With r2SCAN+D3, we obtain for BaLaBrF4 (R3m) a magnetic moment per formula unit of 0.00 μB.
Calculations on half-Heusler DyPtBi with DFT (LDA) (remark: other calculations of this phase find no net moment) yield a magnetic moment per formula unit of 4.83 μB.
With DFT (PBE), we obtain for Lu₃Ni₂Si₃ (Cmcm) a magnetic moment per formula unit of 0.00 μB.
With rev-vdW-DF2, we obtain for CsMoOBr₂F₃ (C2/m) a magnetic moment per formula unit of 0.00 μB.
With hybrid DFT (HSE06), we obtain for Mg₃₈GeO₄₀ (I4/m) a magnetic moment per formula unit of 0.00 μB.
With DFT (PBE), we obtain for beta-LiAlO₂ a magnetic moment per formula unit of 0.00 μB.
With r2SCAN+rVV10, we obtain for Rb₂AuRhBr₆ (Fm3̄m) a magnetic moment per formula unit of 0.00 μB.
Calculations on CsIrAuAs (P4/nmm) with DFT (r2SCAN) yield a magnetic moment per formula unit of 0.00 μB.